Calculated properties

r²SCAN+rVV10 run on Cu2ZnGeTeS3 (Cm), (20-1) surface (remark: may be polar) finished: surface energy γ = 0.61 J m-2
r²SCAN shifted to the HSE06 gap run on monoclinic BaMo₂TeO₉ (P2₁) finished: absorption threshold for vertical transitions at α = 1 μm⁻¹ = 4.17 eV, theoretical blueshift of the absorption onset from the bandgap = 0.07 eV, absorption threshold for vertical transitions at α = 10 μm⁻¹ = 4.30 eV, optical absorption coefficient for vertical transitions at a wavelength of 589 nm = 0.00 per μm, ideal solar conversion efficiency of a 0.5 micron thick PV cell without phonon-assisted absorption = 0.0 %
r²SCAN with HSE06 band edges run on Ni on amorphous HfSiO4 (remark: a learned potential made the glass; doubtful) finished: ΦBp = 4.32 eV
HISS run on tetragonal Sc₂In₃(100) surface (P4/m), slab thickness = 10.6 Å finished: workfunction = 3.91 eV
r2SCAN run on tetragonal YSc₃Pd₄ (P4/mmm) finished: bulk resistivity times mean free path along the axis where the product is largest = 9.07 ×10⁻¹⁶ Ω m²
PET-MAD-S 1.6 (machine-learned potential) run on monoclinic ScWMo₄ (C2/m), under uniaxial strain of +2% in the [001] direction finished: mean atomic volume = 16.6 A^3/atom
HSE06+D3(BJ) run on BeZnI3Br (P1) finished: theoretical lowest direct band-gap energy E_dir = 4.540 eV
r2SCAN run on tetragonal Hf₂InSb₃ (P4̄m2) finished: C11 = 159 GPa, C12 = 73.3 GPa, C13 = 52.4 GPa, C33 = 181 GPa, C44 = 36.2 GPa, C66 = 94.2 GPa
r²SCAN+U+rVV10 run on orthorhombic Cu₂BeO₃ (Pmmn) finished: ΔEf = -1.32 eV/atom
G0W0@r²SCAN run on perovskite PrScO₃, with r2SCAN cell and atomic positions (remark: 4f levels left out) finished: theoretical Eg = 6.83 eV [experimental value: band gap 4.74 eV]
B3LYP run on triclinic Tl₄Nb₂S₁₁ (P1̄) finished: theoretical minimum direct band gap = 2.61 eV
r²SCAN+rVV10 run on SnSb4Te7 (P-3m1) finished: distance between the nearest antimony and tellurium atoms = 3.00 Å, distance between the nearest tin and tellurium atoms = 3.13 Å
r2SCAN run on hexagonal YHSe (P6̄m2), absolute temperature 600 K finished: intragranular κ_lat along the a axis (grain size 100 nm) = 8.2 W/m-K, lattice thermal conductivity along the b axis within a single 100 nm grain = 8.2 W/m-K, lattice thermal conductivity along the c axis within a single 100 nm grain = 10 W/m-K
r2SCAN run on tetragonal SrPd₂Si₂ (P4/nmm) finished: density of states at the Fermi energy = 0.44 per eV per atom
HSE06 run on monoclinic AgAuSe₂ (C2/m), keeping the AgAuS₂ lattice finished: theoretical Eg = 0.00 eV
r²SCAN+rVV10 run on AgInZrSe3 (P21/m) finished: C44 = 25.5 GPa, C55 = 16.4 GPa, C66 = 27.5 GPa, C15 = -1.5 GPa, C25 = 3.7 GPa, C35 = 10.8 GPa
r2SCAN run on triclinic Lu₄Hf₃O₁₂ (P1̄) finished: cohesion energy calculated with SO coupling = 7.47 eV/atom
r²SCAN+U run on cubic Ba₂AlUO₆ (Fm3̄m) finished: E above hull = 0.0 meV atom⁻¹, mass per unit volume = 7.56 g/cc
r2SCAN run on hexagonal InTi₃N₂ (P6₃/mmc) finished: N 2p electron count per atom (filled states) = 4.2, mean energy of the filled nitrogen 2p states measured from the Fermi level = -5.68 eV
r²SCAN+rVV10 run on orthorhombic Y₅RuBi₂ (Pnma) finished: EFG Vzz (Ru) = 5.22 ×10²¹ V/m², EFG asymmetry parameter η at the Ru site = 0.73, magnitude of the Ru quadrupole coupling constant = 58.1 MHz, max. NQR freq. (Ru) = 16.1 MHz, EFG Vzz (Bi) = -10.8 ×10²¹ V/m², EFG asymmetry parameter η at the Bi site = 0.95
HSE06 run on hexagonal Sc₄CuC₂Sb (P6̄m2), neutral C vacancy, 32 atoms per supercell, pure elements as reference (remark: doubtful: it includes the strain energy of another functional's geometry) finished: formation enthalpy = 2.00 eV
r²SCAN+DMFT at 600 K with a fixed double counting run on trigonal Mn₂Co₃Al (P3̄m1), double counting: fixed, bands: r2scan, kelvin: 600 finished: share of the density of states projected onto magnetic ions at the poorer gap edge in dynamical mean-field theory (0 if there is no gap or a wide band sets it) = 0.00 %, mean persistent Mn moment (DMFT) = 3.16 Bohr magnetons
r²SCAN+rVV10 run on SrCaSn2Cl8 (P-1) finished: EFG Vzz (Sr) = 4.11 ×10²¹ V/m², EFG asymmetry parameter η at the Sr site = 0.65, magnitude of the Sr quadrupole coupling constant = 30.3 MHz, max. NQR freq. (Sr) = 4.88 MHz, EFG Vzz (Ca) = -1.13 ×10²¹ V/m², EFG asymmetry parameter η at the Ca site = 0.77
HSE06 run on tetragonal SrNiSn₂Si (I4mm) finished: DOS near EF (about ±0.2 eV) = 0.248 states/eV per atom, VRH shear modulus G = 43.38 GPa, VRH Young's modulus = 108.8 GPa, stiffness matrix element C11 = 127.4 GPa, stiffness matrix element C12 = 43.78 GPa, stiffness matrix element C13 = 48.62 GPa